formula & space group & theory & result \\
\hline
ZnAl & Fd-3m, cubic & WC & volume of the unit cell 253.8 Å³; number of atoms in the cell 16; volume per atom 15.86 Å³ \\
chalcopyrite AgAlSe2 & - & r2SCAN+D3(BJ)-ATM & unit cell volume (Z = 4) 388.8 Å³ \\
Pr2GaAl2Ge & Pmm2, orthorhombic & r²SCAN & cell volume 139.8 Å³; number of atoms in the cell 6; volume per atom 23.30 Å³ \\
La2Ru2SnSi & P4mm & GGA-PBEsol & unit cell volume 135.0 Å³; number of atoms in the cell 6 \\
LiF & Pnma, orthorhombic & r²SCAN & volume of the unit cell 140.0 Å³; number of atoms in the cell 16; volume per atom 8.750 Å³ \\
ZrTiTe4 & P2/m, monoclinic & rVV10 & unit cell volume 178.0 Å³; number of atoms in the cell 6 \\
CoMn3 & P4/nmm, tetragonal & LDA & unit cell volume 79.56 Å³; number of atoms in the cell 8; volume per atom 9.945 Å³ \\
RbC8 & P6/mmm, hexagonal & GGA-PBE & volume of the unit cell 125.2 Å³; number of formula units Z 1 \\
SiSe2 & Ibam, orthorhombic & PBE+D3 & unit-cell volume (Z = 4) 341.7 Å³; volume per atom 28.48 Å³ \\
ErPdBi & F-43m, cubic & HSE & cell volume (Z = 4) 293.9 Å³; volume per atom 24.49 Å³ \\
Zr2CN & R3m, rhombohedral & GGA-PBE & cell volume V (hexagonal axes, 12 atoms) 192.2 Å³ \\
Sc2Au2SnGe & P-4m2 & GGA-PBEsol & unit cell volume 125.7 Å³; number of formula units Z 1 \\